CeMoN₂(111) (Pnma, orthorhombic) was studied in DFT-r2SCAN, where its E_vac − E_F equals 2.90 eV.

Hf₂Ni₃Cu₄(001) (C2/m, monoclinic) (12.0-Å-thick slab) was studied in vdW-DF-C09, where its E_vac − E_F equals 4.72 eV.

Within DFT-r2SCAN, Li₄TaO₅(101) (I4/m, tetragonal) (Li termination above O) is found to have an E_vac − E_F of 5.20 eV.

Within DFT-r2SCAN, Ti₂SnC MAX phase(101̄1) (Ti termination above C) is found to have an E_vac − E_F of 3.29 eV.

CsCl-type HfRh(210) was studied in DFT-r2SCAN, where its E_vac − E_F equals 3.80 eV.

Within DFT-r2SCAN, Ti₄Fe₃Co(112̄6) (R3̄m, rhombohedral) is found to have an E_vac − E_F of 3.65 eV.

Within AM05, SrCa₃Zn(010) (Cm, monoclinic) (6.2-Å-thick slab) is found to have an E_vac − E_F of 1.38 eV.

Within DFT-r2SCAN, Ti₃RhZn₂(110) (P4mm, tetragonal) (4.4-Å-thick slab) is found to have an E_vac − E_F of 4.41 eV.

Within DFT-r2SCAN, MnFe₂(101) (I4/mmm, tetragonal) is found to have an E_vac − E_F of 3.94 eV.

YbNi₄Au(100) (F4̄3m, cubic) (Au termination above 2 Ni) was studied in DFT-r2SCAN, where its E_vac − E_F equals 4.87 eV.

Ba₃MgO(111) (Pm3̄m, cubic) (O termination above Ba₃Mg) was studied in r2SCAN+rVV10, where its E_vac − E_F equals 2.79 eV.

Mn₄CoAl₅(001) (P4/mmm, tetragonal) (Al termination above Mn, Al, Mn and Al) was studied in DFT-r2SCAN, where its E_vac − E_F equals 4.30 eV.

Within DFT-r2SCAN, the (001) surface of Ti4CN2 (Cmcm) is found to have an E_vac − E_F of 3.69 eV.

Within DFT-r2SCAN, HfVSi(101) (P4/nmm, tetragonal) (V termination above 2 Si) is found to have an E_vac − E_F of 3.98 eV.

Within DFT-r2SCAN, the (100) surface of Ba2BiInO6 (Fm-3m) (ending in Ba2O2 over BiInO4) is found to have an E_vac − E_F of 3.92 eV.

BaZr₄S₈(0001) (R3̄m, rhombohedral) was studied in DFT-r2SCAN, where its E_vac − E_F equals 2.17 eV.